Computed values

At the r2SCAN meta-GGA level, Mg3Ag2Sn (P4/mmm) shows a shear modulus of 16.1 GPa, a Young's modulus E of 44.3 GPa, a transverse contraction ratio of 0.38, a volumetric mass density of 5.67 g/cc, a modulus of hydrostatic compression of 60.5 GPa and a universal anisotropy factor AU of 0.87. According to r2SCAN meta-GGA, BaLuGe4N7 (P6_3mc) has a hull distance of 0.0 meV/atom, an E_coh per atom of 4.99 eV/atom and a volumetric mass density of 6.76 g/cc. According to r2SCAN meta-GGA, Eu3Ag2In9 (Immm) has a volumetric mass density of 7.93 g/cc. According to HSE06 hybrid DFT, LaCuSe (P4/nmm) has a D(E) averaged from about 0.2 eV below to about 0.2 eV above EF of 0.087 states/eV per atom. At the r2SCAN meta-GGA level, CeRuAsO (P4/nmm) shows an As 4s PDOS per atom integrated over occupied states of 1.5, an As 4s-band center vs. EF (occupied states) of -11.78 eV, an As 4p PDOS per atom integrated over occupied states of 3.4, an As 4p-band center vs. EF (occupied states) of -4.03 eV, an O 2p PDOS per atom integrated over occupied states of 4.7 and an O 2p-band center vs. EF (occupied states) of -4.64 eV. At the r2SCAN+U level, La3CoO6 (Cmc2_1) shows a total magnetic moment per atom of 0.40 Bohr magnetons per atom. At the r2SCAN+rVV10 level, CsBiHgTe3 (Cmcm) shows a hull distance of 0.0 meV/atom, an E_coh per atom of 2.51 eV/atom, a volumetric mass density of 6.87 g/cc and a formation energy per atom including spin-orbit coupling of -0.544 eV/atom. According to r2SCAN with HSE06 band edges, Li on the Be site (Li(Be)) in LiBeP (P4/nmm) has an E(0/1-) - E_VBM of 0.03 eV and an E_CBM - E(0/1-) of 1.74 eV. According to r2SCAN+rVV10, InGa3 (Pm-3m) has an enthalpy of formation of 0.13 eV/atom. At the HSE06 with spin–orbit coupling level, holes in In6S7 (P21/m) shows a (PF/τ)_max (300 K) of 2.9 ×10¹⁰ W/(m K² s), a (PF/τ)_max (600 K) of 7.0 ×10¹⁰ W/(m K² s) and a (PF/τ)_max (900 K) of 10 ×10¹⁰ W/(m K² s). At the optB88-vdW level, Ba4Cu3Ge20 clathrate shows an enthalpy of formation of -0.32 eV/atom. According to r2SCAN meta-GGA, Pd2As2O7 (C2/c) has a nearest-neighbour As–O distance of 1.66 Å and a nearest-neighbour Pd–O distance of 2.00 Å.